Computed values

Cs$_4$Br$_9$Cl$_3$ [Pm, monoclinic]; r2SCAN+rVV10; volume of the unit cell 576.5 Å³; number of formula units Z 1; volume per atom 36.03 Å³